DFT results

- SmBiO3 (space group C2/m): r2SCAN unit-cell volume 309.0 Å³, number of atoms in the cell 20
- Ag3AlF8 (space group C222): PET-MAD-S 1.6 (machine-learned potential) unit-cell volume 364.9 Å³, number of formula units Z 2
- perovskite GdCrO3: r2SCAN+U+rVV10 unit-cell volume (Z = 4) 221.8 Å³
- Pb6SSe2Te3 (space group C2/m): LAK unit-cell volume 808.9 Å³, number of atoms in the cell 24
- Rb2GdInO4 (space group P-3m1): r2SCAN unit-cell volume (Z = 1) 132.7 Å³
- TeMoO6 (space group P4/mbm): SevenNet-0 (machine-learned potential) unit-cell volume 215.2 Å³, number of atoms in the cell 16
- YTaN2O (space group Pmc21): r2SCAN unit-cell volume 130.2 Å³, number of atoms in the cell 10, volume per atom 13.02 Å³
- beta-SrBr2 (space group Fm-3m): LDA unit-cell volume 371.4 Å³, number of formula units Z 4, volume per atom 30.95 Å³